Q: What does r2SCAN+rVV10 give for Al4C3 (0001) on a WSe2 (0001) substrate?
A: The work of separation is 0.535 J/m², the shortest distance across is 2.85 Å and the interface dipole is 0.0362 eV.

Task: estimate the r2SCAN+rVV10 result for Fm-3m Al(100) on Pnma Ru2Si(001).
Answer: work of separation 3.52 J/m², shortest distance across 2.35 Å and contact potential -0.431 eV

Q: What does r2SCAN+rVV10 give for Fm-3m Li2S(110) on Pnma MoO3(100)?
A: The work of separation is 0.511 J/m², the shortest distance across is 1.95 Å and the interface dipole is -1.05 eV.

Q: What does r2SCAN+rVV10 give for SrF2 (110) on a CoAl2O4 (110) substrate?
A: The work of separation is 1.08 J/m², the shortest distance across is 1.88 Å and the interface dipole is -1.92 eV.